{"formula": "ordered PdTe0.25Se0.75S", "sg": "P1, No. 1", "xc": "PBEsol", "cell volume V [Å³]": 241.9, "number of atoms in the cell": 12, "volume per atom [Å³]": 20.16}
{"formula": "FePt2", "sg": "P-62m", "xc": "r2SCAN", "cell volume V [Å³]": 130.0, "number of atoms in the cell": 9}
{"formula": "C12H16NiO2Te8", "sg": "P-1, No. 2", "xc": "HSE06+D3(BJ)", "cell volume V [Å³]": 541.6, "number of atoms in the cell": 39}
{"formula": "Ag5PdSn2", "sg": "R3m, No. 160", "xc": "HSE06", "cell volume V (hexagonal axes) [Å³]": 444.0, "number of formula units Z": 3}
{"formula": "Cs2Pt3S4", "sg": "Fmmm, No. 69", "xc": "PET-MAD-S 1.6 (machine-learned potential)", "cell volume V (Z = 4) [Å³]": 992.2}
{"formula": "orthorhombic K3SbS4", "xc": "r2SCAN", "cell volume V [Å³]": 942.4, "number of formula units Z": 4, "volume per atom [Å³]": 29.45}
{"formula": "AgScV2Te4", "sg": "R3m, No. 160", "xc": "r2SCAN", "cell volume V (hexagonal axes, 24 atoms) [Å³]": 628.8}
{"formula": "MoWGe4", "sg": "Cmmm", "xc": "HSE06", "cell volume V [Å³]": 178.7, "number of formula units Z": 2}
{"formula": "Li7Mg", "sg": "P-6m2, No. 187", "xc": "MEAM (force field)", "cell volume V (8 atoms) [Å³]": 165.0}
{"formula": "ErMn2Si2", "sg": "I4/mmm", "xc": "HSE06", "remark": "doubtful", "cell volume V (Z = 2) [Å³]": 184.0}
{"formula": "MgTaAu2", "sg": "Pmmm", "xc": "LDA", "cell volume V (4 atoms) [Å³]": 66.75}
{"formula": "Nb3CN2", "sg": "Amm2, No. 38", "xc": "rev-vdW-DF2", "cell volume V (Z = 2) [Å³]": 140.6}
{"formula": "Cs2CdO2", "sg": "I4/mmm, No. 139", "xc": "PBEsol+D3", "cell volume V [Å³]": 257.3, "number of atoms in the cell": 10}
{"formula": "NaCrPO4", "sg": "P-1", "xc": "r²SCAN+U+rVV10", "cell volume V (14 atoms) [Å³]": 164.8}
{"formula": "W4AlS8", "sg": "F-43m, No. 216", "xc": "PBEsol", "cell volume V [Å³]": 902.9, "number of atoms in the cell": 52}
{"formula": "D019 Ti3Sn", "xc": "r2SCAN", "cell volume V [Å³]": 142.8, "number of formula units Z": 2}
{"formula": "Zr2GeSiO8", "sg": "I-4, No. 82", "xc": "MACE-MPA-0 (machine-learned potential)", "cell volume V [Å³]": 253.9, "number of formula units Z": 2}
{"formula": "MnIn2PuO8", "sg": "Cmmm, No. 65", "xc": "r2SCAN", "cell volume V (Z = 2) [Å³]": 294.7}
{"formula": "SrYAgS3", "sg": "Cmcm", "xc": "PBEsol", "cell volume V (Z = 4) [Å³]": 530.1}
{"formula": "Rb2YScS4", "sg": "P-3m1, No. 164", "xc": "MS-PBEl", "cell volume V (Z = 1) [Å³]": 213.9, "volume per atom [Å³]": 26.74}
{"formula": "TiFeCo4Si2", "sg": "I41/amd, No. 141", "xc": "r2SCAN", "cell volume V [Å³]": 362.6, "number of formula units Z": 4}
{"formula": "Cs2AgO(NO3)", "sg": "Pca21", "xc": "r2SCAN", "cell volume V (32 atoms) [Å³]": 676.5}
{"formula": "CaTa4O11", "sg": "P6322", "xc": "PBE", "cell volume V [Å³]": 421.8, "number of atoms in the cell": 32}
{"formula": "HfZr2TiS8", "sg": "Amm2, No. 38", "xc": "PBE+D3(BJ)", "cell volume V [Å³]": 528.3, "number of formula units Z": 2}
{"formula": "ZrTaN2", "sg": "P4/mmm, No. 123", "xc": "MACE-MPA-0 (machine-learned potential)", "cell volume V (Z = 1) [Å³]": 46.25}
{"formula": "LiCdBr3", "sg": "P3m1", "xc": "r²SCAN+D4", "cell volume V (Z = 1) [Å³]": 140.2, "volume per atom [Å³]": 28.04}
{"formula": "BaCoInO4", "sg": "P1, No. 1", "xc": "r²SCAN+U", "cell volume V [Å³]": 395.4, "number of atoms in the cell": 28}
{"formula": "Cs2Mg2CuAgSe4", "sg": "C2/m, No. 12", "xc": "PBEsol", "cell volume V [Å³]": 567.5, "number of atoms in the cell": 20, "volume per atom [Å³]": 28.38}
{"formula": "LaNiAl4", "sg": "Pmma, No. 51", "xc": "r2SCAN", "cell volume V [Å³]": 220.1, "number of formula units Z": 2}
{"formula": "LiCrVO3", "sg": "C2/m, No. 12", "xc": "r²SCAN+U", "cell volume V (Z = 4) [Å³]": 220.3}
{"formula": "HfTi2Ag", "sg": "P4/mmm, No. 123", "xc": "r2SCAN", "cell volume V (Z = 1) [Å³]": 74.32, "volume per atom [Å³]": 18.58}
{"formula": "Bi5InO6(NO3)4F2", "sg": "P2, No. 3", "xc": "optB86b-vdW", "cell volume V (Z = 1) [Å³]": 388.8}